Compound, Symmetry, Case, Theory, Remark, Result, measured
Mo2 O11 P2, Pnma, interstitial Li (Liᵢ), r²SCAN with HSE06 band edges, further charges may be stable, transition level above valence band (+1/0) 3.01 eV; transition level below conduction band (+1/0) 1.21 eV, -
ε-Fe2N-type W₂C, -, -, r2SCAN, -, thermal expansion at 300 K (a) 5.6 ppm/K; thermal expansion at 300 K (b) 5.6 ppm/K; thermal expansion at 300 K (c) 5.2 ppm/K, "W2C (phase not stated): linear thermal expansion coefficient 3.84 10⁻⁶/K (273 to 1473 K), linear thermal expansion coefficient 8.1 10⁻⁶/K (along c)"
AgNi(SO4)F, P-1, -, r²SCAN+U, -, Neel temperature 20 K; mean field temperature 44 K; Curie Weiss temperature -39 K; magnon bandwidth 12 meV; fastest magnon speed 5.7 km/s; slowest magnon speed 1.6 km/s, -
triclinic WO₃, P1̄, "N incorporated on the O sublattice (NO), 2i, frac. coords. 0.22 0.03 1.01, growth conditions minimizing the defect's E_form", r²SCAN with HSE06 band edges, -, formation energy with Fermi level at valence band top (charge +1) 1.82 eV; formation energy with Fermi level at valence band top (charge 0) 3.57 eV; formation energy with Fermi level at valence band top (charge -1) 4.99 eV, -